Calculated properties

Within r2SCAN, Cu2MgTiSe4 [I-42m, No. 121] is found to have a no of 2.980 and a refractive index for light polarized along the c axis of 3.339.
Within r2SCAN, AgAuAl2Te4 [I-42m, No. 121] is found to have a no of 2.944 and a refractive index for light polarized along the c axis of 3.049.
Within r2SCAN and r2SCAN+rVV10, Bi2Te2S [R3m] is found to have a no of 4.758 and a refractive index for light polarized along the c axis of 3.703.